Computed values

Li2TaVS4 [P-6m2] / DFT-r2SCAN / bare plasma frequency ω_pl: 0.42 eV / rms band velocity at the Fermi level: 1.13 ×10⁵ m/s / ρλ: 359 ×10⁻¹⁶ Ω m² / minimum plasma energy ħω_p: 0.24 eV / largest intraband plasma frequency: 0.48 eV / resistivity–mean free path product along the best axis: 271 ×10⁻¹⁶ Ω m²
LiBa₄Tl₃ intermetallic [R3̄m, rhombohedral] / DFT-r2SCAN / bare plasma frequency ω_pl: 1.87 eV / rms band velocity at the Fermi level: 3.10 ×10⁵ m/s / ρλ: 48.2 ×10⁻¹⁶ Ω m² / minimum plasma energy ħω_p: 1.21 eV / largest intraband plasma frequency: 2.13 eV / resistivity–mean free path product along the best axis: 37.9 ×10⁻¹⁶ Ω m²
Y₂CuGe (yttrium copper germanide) [Amm2, orthorhombic] / DFT-r2SCAN / bare plasma frequency ω_pl: 2.45 eV / rms band velocity at the Fermi level: 3.33 ×10⁵ m/s / ρλ: 28.6 ×10⁻¹⁶ Ω m² / minimum plasma energy ħω_p: 1.72 eV / largest intraband plasma frequency: 3.43 eV / resistivity–mean free path product along the best axis: 15.5 ×10⁻¹⁶ Ω m²
Ba3AgGa4 [Pmmn] / DFT-r2SCAN / bare plasma frequency ω_pl: 2.24 eV / rms band velocity at the Fermi level: 4.35 ×10⁵ m/s / ρλ: 44.9 ×10⁻¹⁶ Ω m² / minimum plasma energy ħω_p: 0.85 eV / largest intraband plasma frequency: 3.10 eV / resistivity–mean free path product along the best axis: 24.1 ×10⁻¹⁶ Ω m²
TiMoP [P-62m] / DFT-r2SCAN / bare plasma frequency ω_pl: 2.42 eV / rms band velocity at the Fermi level: 3.09 ×10⁵ m/s / ρλ: 28.6 ×10⁻¹⁶ Ω m² / minimum plasma energy ħω_p: 2.00 eV / largest intraband plasma frequency: 3.11 eV / resistivity–mean free path product along the best axis: 17.7 ×10⁻¹⁶ Ω m²
Fe₃S₄ (iron sulfide) [P1̄, triclinic] / DFT-r2SCAN / bare plasma frequency ω_pl: 1.29 eV / rms band velocity at the Fermi level: 1.92 ×10⁵ m/s / ρλ: 65.0 ×10⁻¹⁶ Ω m² / minimum plasma energy ħω_p: 0.74 eV / largest intraband plasma frequency: 1.83 eV / resistivity–mean free path product along the best axis: 40.4 ×10⁻¹⁶ Ω m²
Zr₃Cu₄Si₆ (zirconium copper silicide) [I4/mmm, tetragonal] / DFT-r2SCAN / bare plasma frequency ω_pl: 3.52 eV / rms band velocity at the Fermi level: 5.97 ×10⁵ m/s / ρλ: 24.5 ×10⁻¹⁶ Ω m² / minimum plasma energy ħω_p: 2.25 eV / largest intraband plasma frequency: 4.01 eV / resistivity–mean free path product along the best axis: 19.4 ×10⁻¹⁶ Ω m²
TiV₃C (titanium vanadium carbide) [Pnma, orthorhombic] / DFT-r2SCAN / bare plasma frequency ω_pl: 2.79 eV / rms band velocity at the Fermi level: 2.31 ×10⁵ m/s / ρλ: 15.9 ×10⁻¹⁶ Ω m² / minimum plasma energy ħω_p: 1.51 eV / largest intraband plasma frequency: 3.75 eV / resistivity–mean free path product along the best axis: 9.38 ×10⁻¹⁶ Ω m²